DFT results

At the r²SCAN+SOC level, AuAg4 (I4/m) shows a unit cell volume (10 atoms) of 172.6 Å³.

At the r2SCAN level, trigonal Gd1 O6 Sb1 Sn1 (P312) shows a unit cell volume of 120.6 Å³ and a number of atoms in the cell of 9.

According to SCAN, cubic N2 Na1 P1 (Fd-3m) has a unit cell volume (Z = 8) of 393.7 Å³.

According to MACE-MPA-0 (machine-learned potential), hafnon (hafnium silicate) has a unit cell volume (Z = 4) of 264.1 Å³.

According to HSEsol, tetragonal Pt1 S2 Zn1 (P4₂/mmc) has a unit cell volume of 150.4 Å³ and a number of formula units Z of 2.

According to r2SCAN, trigonal Ba1 Mn1 O6 Os1 (P-31c) (remark: doubtful) has a unit cell volume (18 atoms) of 259.3 Å³ and a volume per atom of 14.41 Å³.

At the PBEsol level, orthorhombic Ag3 Ca1 Y5 (Amm2) shows a unit cell volume of 478.2 Å³ and a number of formula units Z of 2.

At the PBEsol level, orthorhombic As1 Ni4 P1 Si2 Y2 (Amm2) shows a unit cell volume of 289.9 Å³ and a number of formula units Z of 2.

At the r2SCAN level, cubic Ag1 Cr4 Ni1 Se8 (F-43m) (remark: doubtful) shows a unit cell volume (Z = 4) of 1168 Å³ and a volume per atom of 20.85 Å³.

According to PBE, Ta2N2PBr (Pc) has a unit cell volume of 244.0 Å³ and a number of formula units Z of 2.

At the PBE level, tetragonal As2 Fe1 Na1 Ni1 (I-4m2) shows a unit cell volume of 175.7 Å³ and a number of atoms in the cell of 10.

According to HSE06, triclinic As2 Fe1 P2 Si4 (P1) has a unit cell volume of 150.4 Å³, a number of formula units Z of 1 and a volume per atom of 16.71 Å³.